First-principles data

According to r²SCAN+rVV10, BiIn2GaSe6 (C2/c) has a nearest-neighbour bond length d(Ga–Se) of 2.42 angstrom, a nearest-neighbour bond length d(In–Se) of 2.56 angstrom and a nearest-neighbour bond length d(Bi–Se) of 2.90 angstrom.